DFT results

crystal, space group, case, functional, remark, result
tetragonal barium magnesium germanide BaMgGe, P4/nmm, valence-band holes, r2SCAN with spin–orbit coupling, "The undoped crystal's own electrons and holes change the coefficient by 10 μV/K or more up to 10²⁰ per cm³ at 300 K, up to 10²⁰ at 600 K and up to 10²¹ at 900 K, and the second set's often at heavier doping and lower temperature too. Those values hang on the overlap, and on giving electrons and holes the same relaxation time. r2SCAN can close a real gap. HSE06 gives these bands no gap", highest power factor over relaxation time (300 K) 2.4 ×10¹⁰ W/(m K² s); highest power factor over relaxation time (600 K) 7.1 ×10¹⁰ W/(m K² s); highest power factor over relaxation time (900 K) 12 ×10¹⁰ W/(m K² s)
monoclinic H2 Li1 O2 P1, C2/m, electrons in the conduction band, HSE06 with spin–orbit coupling, -, highest power factor over relaxation time (300 K) 12 ×10¹⁰ W/(m K² s); highest power factor over relaxation time (600 K) 33 ×10¹⁰ W/(m K² s); highest power factor over relaxation time (900 K) 55 ×10¹⁰ W/(m K² s)
YCuZnAs2, P3m1, holes, r2SCAN with spin–orbit coupling, "The undoped crystal's own electrons and holes change the coefficient by 10 μV/K or more up to 10¹⁸ per cm³ at 300 K, up to 10¹⁹ at 600 K and up to 10²⁰ at 900 K, and the second set's often at heavier doping and lower temperature too. Those values hang on the gap, and on giving electrons and holes the same relaxation time. r2SCAN usually makes a gap too narrow. HSE06 gives these bands a gap of 0.37 eV", "highest power factor over relaxation time (with a coefficient of at least 100 microvolt per K, 300 K) 3.6 ×10¹⁰ W/(m K² s); highest power factor over relaxation time (with a coefficient of at least 100 microvolt per K, 600 K) 17 ×10¹⁰ W/(m K² s); highest power factor over relaxation time (with a coefficient of at least 100 microvolt per K, 900 K) 40 ×10¹⁰ W/(m K² s)"
HfNCl, R-3m, holes, HSE06 with spin–orbit coupling, -, highest power factor over relaxation time (300 K) 4.0 ×10¹⁰ W/(m K² s); highest power factor over relaxation time (600 K) 9.5 ×10¹⁰ W/(m K² s); highest power factor over relaxation time (900 K) 16 ×10¹⁰ W/(m K² s)
tetragonal copper hafnium telluride Cu4HfTe4, I-42m, electrons in the conduction band, HSE06 with spin–orbit coupling, -, highest power factor over relaxation time (300 K) 11 ×10¹⁰ W/(m K² s); highest power factor over relaxation time (600 K) 28 ×10¹⁰ W/(m K² s); highest power factor over relaxation time (900 K) 43 ×10¹⁰ W/(m K² s)
triclinic B4 Bi2 Ca1 O10, P-1, electrons in the conduction band, HSE06 with spin–orbit coupling, -, highest power factor over relaxation time (300 K) 5.0 ×10¹⁰ W/(m K² s); highest power factor over relaxation time (600 K) 5.3 ×10¹⁰ W/(m K² s); highest power factor over relaxation time (900 K) 4.7 ×10¹⁰ W/(m K² s)
triclinic Ga2 Se3 Te1 Zn1, P1, electrons in the conduction band, r2SCAN with spin–orbit coupling, -, highest power factor over relaxation time (300 K) 4.8 ×10¹⁰ W/(m K² s); highest power factor over relaxation time (600 K) 19 ×10¹⁰ W/(m K² s); highest power factor over relaxation time (900 K) 39 ×10¹⁰ W/(m K² s)
RbSc5Te8, C2/m, electrons, HSE06 with spin–orbit coupling, -, highest power factor over relaxation time (300 K) 12 ×10¹⁰ W/(m K² s); highest power factor over relaxation time (600 K) 24 ×10¹⁰ W/(m K² s); highest power factor over relaxation time (900 K) 34 ×10¹⁰ W/(m K² s)